| Crystal | Symmetry | Theory | Result |
|---|---|---|---|
| W7MoSe16 | P-6m2 | GW (G0W0 from r2SCAN) | quasiparticle weight at valence top 0.76; quasiparticle weight at conduction bottom 0.76; computed band gap with spin-orbit coupling 1.33 eV |
| GaRuO4 | P21/c | GW (G0W0 from r2SCAN) | quasiparticle weight at valence top 0.68; quasiparticle weight at conduction bottom 0.69 |